Computed values

Formula & Space group & System & Theory & Sommerfeld coefficient γ [mJ/(mol K²)] & lab value \\
\hline
monoclinic PdNiTe4 & P2/m, no. 10 & +2.25% shear, axes [001] and [010] & PBEsol+DMFT & 7.056 & - \\
trigonal Ni2PtAl3 & P3m1, no. 156 & biaxially strained by +0.5% in the (10-10) plane & PBEsol+DMFT & 8.130 & - \\
tetragonal NbCo4Al3 & P4/mmm, no. 123 & - & PBEsol+DMFT & 9.128 & - \\
tetragonal FeIr3 & P4/mmm, no. 123 & - & PBEsol+DMFT & 14.440 & - \\
CrCo3 & P63/mmc & (0001) surface, 3.9 Å film & PBEsol+DMFT & 36.856 & - \\
hexagonal Pd3In & P63/mmc, no. 194 & - & PBEsol+DMFT & 3.468 & - \\
trigonal Ta2TiSiC4 & P3m1, no. 156 & - & PBEsol+DMFT & 12.376 & - \\
L21 GdPd2In & - & biaxially strained by +2% in the (001) plane & PBEsol+DMFT & 5.520 & - \\
Ti3Ga5 & Pmmm & - & PBEsol+DMFT & 11.576 & - \\
cubic TiNi2Al & Fm-3m, no. 225 & - & PBEsol+DMFT & 10.040 & Sommerfeld coefficient = 13.368 mJ/(mol K²) (Heusler) \\
monoclinic Ta2NbW2V4 & C2/m, no. 12 & - & PBEsol+DMFT & 34.920 & - \\
trigonal ZrTi5O3 & P31m, no. 157 & - & PBEsol+DMFT & 8.649 & - \\
SnVTe4 & P-6m2 & - & PBEsol+DMFT & 28.686 & - \\
trigonal Ti2Ta3WC3 & P3m1, no. 156 & - & PBEsol+DMFT & 14.445 & - \\
hexagonal HfNiP & P63/mmc, no. 194 & - & PBEsol+DMFT & 4.377 & - \\
cubic MoMnFeZn & F-43m, no. 216 & - & PBEsol+DMFT & 32.060 & - \\
HfTiCu & - & (110)-oriented film, around 11 angstroms thick, outermost copper swapped out for gold & PBEsol+DMFT & 11.334 & - \\
tetragonal Ti3Co5Al2 & P4/mmm, no. 123 & +2.4% biaxial strain parallel to (001), zero out-of-plane strain & PBEsol+DMFT & 37.82 & - \\
Ba2MoO4 & I4/mmm & - & PBEsol+DMFT & 15.603 & - \\
trigonal PdPt2NiGe2 & P3m1, no. 156 & (11-20) surface, 4.0 Å thin film & PBEsol+DMFT & 8.580 & - \\
V6AlGe & Pm-3 & - & PBEsol+DMFT & 62.696 & - \\
Ti2PdAg & Fm-3m & - & PBEsol+DMFT & 23.980 & - \\
tetragonal Ni3AlTe4 & I-42m, no. 121 & - & PBEsol+DMFT & 21.464 & - \\
orthorhombic TaCoSe5 & Cmcm, no. 63 & uniaxial strain ε = +1.5% along [100] & PBEsol+DMFT & 10.269 & - \\